Q: What does r2SCAN give for Y$_{4}$InSnO in #63?
A: The energy above the hull (EAH) is 76 meV/atom, the cohesive energy (E$_{coh}$) is 4.96 eV/atom, the density of states at the Fermi level is 0.61 per eV per atom, the bare linear specific-heat coefficient γ$_{b}$ is 10.01 mJ/(mol K²), the theoretical density is 5.71 g/cm^3 and the formation energy per atom including spin-orbit coupling is -1.389 eV/atom.

Task: estimate the r2SCAN result for CaAg2Ga2 in P4/nmm.
Answer: energy above the hull (EAH) 76 meV/atom, cohesive energy (E$_{coh}$) 2.98 eV/atom, density of states at the Fermi level 0.44 per eV per atom, bare linear specific-heat coefficient γ$_{b}$ 5.20 mJ/(mol K²) and theoretical density 6.40 g/cm^3

Task: estimate the PBEsol+DMFT result for the Y$_{2}$Rh$_{2}$In(010) surface in #71 (5.8 Å film).
Answer: electronic heat capacity coefficient 8.315 mJ/(mol K²)

Task: estimate the r2SCAN+U result for MgScMoO$_{4}$ in #74.
Answer: C$_{V}$,m at 50 K 11.2 J/(mol K), C$_{V}$,m at 100 K 40.6 J/(mol K), C$_{V}$,m at 200 K 100.1 J/(mol K), C$_{V}$,m at 298 K 131.6 J/(mol K), C$_{V}$,m at 600 K 161.7 J/(mol K) and C$_{V}$,m at 1000 K 170.1 J/(mol K)